Calculated properties

crystal  symmetry  method  result
Mg₂Pd₅Zn₅  No. 12  r2SCAN  avg. Bader charge (Mg) 1.56 e; avg. Bader charge (Pd) -0.86 e; avg. Bader charge (Zn) 0.24 e
Cs6Au2OBr2  C2/m  r2SCAN+rVV10  avg. Bader charge (Cs) 0.78 e; avg. Bader charge (Au) -0.80 e; avg. Bader charge (O) -1.45 e; avg. Bader charge (Br) -0.82 e
La₃Ag  No. 123  r2SCAN  avg. Bader charge (La) 0.44 e; avg. Bader charge (Ag) -1.33 e
Pt4B  P4/nmm  r2SCAN  avg. Bader charge (Pt) -0.10 e; avg. Bader charge (B) 0.42 e